First-principles data

ScBr (R-3m) by r2SCAN+rVV10 => formation energy -1.33 eV per atom
BaGaSn2 (P21/m) by r2SCAN => NN Ga–Sn separation 2.73 angstrom, NN Ba–Sn separation 3.47 angstrom
Pd3ScSr2As4 (P-4m2) by r2SCAN => modulus of rigidity 28.7 GPa, Young modulus 77.3 GPa, negative ratio of transverse to axial strain 0.35, density 6.67 g cm⁻³, bulk modulus −V(∂P/∂V) 84.9 GPa, universal anisotropy 0.19
TaBaTlS4 (Pnma) by r2SCAN+rVV10 => electric field gradient Vzz at Ta -3.17 ×10²¹ V/m², EFG asymmetry (Ta) 0.40, absolute value of the nuclear quadrupole coupling constant of tantalum 243 MHz, highest NQR transition frequency for Ta 51.2 MHz